CsCuU2V2O12 (Pc) / r²SCAN / conventional cell volume: 616.3 Å³ / number of formula units Z: 2
orthorhombic MgSiN2 (Pna21) / r²SCAN / conventional cell volume (16 atoms): 169.1 Å³